{"compound": "SrPbZrRuO6", "space_group": "I-4", "method": "MACE-MPA-0 (machine-learned potential)", "cell volume [Å³]": 272.3, "number of atoms in the cell": 20, "volume per atom [Å³]": 13.61}
{"compound": "Y3ScAu4", "space_group": "P4/mmm", "method": "DFT-r2SCAN", "unit cell volume (8 atoms) [Å³]": 176.7}
{"compound": "Au3Zn", "space_group": "Pm-3m", "method": "MACE-MPA-0 (machine-learned potential)", "volume of the conventional unit cell [Å³]": 68.68, "number of formula units Z": 1, "volume per atom [Å³]": 17.17}
{"compound": "GaBN2", "space_group": "C2/m", "method": "rev-vdW-DF2", "unit cell volume [Å³]": 182.9, "number of atoms in the cell": 16, "volume per atom [Å³]": 11.43}
{"compound": "Hg2ZnSeTe2", "space_group": "Imm2", "method": "Stillinger-Weber (force field)", "volume of the conventional unit cell [Å³]": 358.0, "number of atoms in the cell": 12}
{"compound": "BaCO3", "space_group": "Imm2", "method": "BEEF-vdW", "unit cell volume (Z = 2) [Å³]": 167.9}
{"compound": "Pb4Sn3S7", "space_group": "Imm2", "method": "DFT-r2SCAN", "conventional cell volume (28 atoms) [Å³]": 721.7, "volume per atom [Å³]": 25.78}
{"compound": "Nb2O3(CO3)2", "space_group": "C2/m", "method": "DFT-r2SCAN", "unit cell volume (Z = 2) [Å³]": 355.9, "volume per atom [Å³]": 13.69}
{"compound": "BaLaCuH4O", "space_group": "Ama2", "method": "DFT-r2SCAN", "unit-cell volume (Z = 4) [Å³]": 473.3, "volume per atom [Å³]": 14.79}
{"compound": "Ca2Mg3InZn8", "space_group": "P-4m2", "method": "DFT-r2SCAN", "unit-cell volume [Å³]": 264.4, "number of formula units Z": 1}
{"compound": "YPdAs", "space_group": "P6_3mc", "method": "MACE-MPA-0 (machine-learned potential)", "cell volume V (6 atoms) [Å³]": 120.7}
{"compound": "MgV4O10", "space_group": "P-1", "method": "r2SCAN+U", "cell volume (15 atoms) [Å³]": 182.0}
{"compound": "Sr2YScSe4", "space_group": "P2/m", "method": "r2SCAN+rVV10", "unit cell volume [Å³]": 203.9, "number of formula units Z": 1}
{"compound": "C2H6O2Se", "space_group": "C2/c", "method": "r2SCAN+rVV10", "unit cell volume (44 atoms) [Å³]": 435.2}
{"compound": "InBN2", "space_group": "P3m1", "method": "DFT (LDA)", "unit cell volume (Z = 1) [Å³]": 40.92}
{"compound": "CoCuC2", "space_group": "Amm2", "method": "DFT-PBE", "unit cell volume [Å³]": 69.63, "number of formula units Z": 2}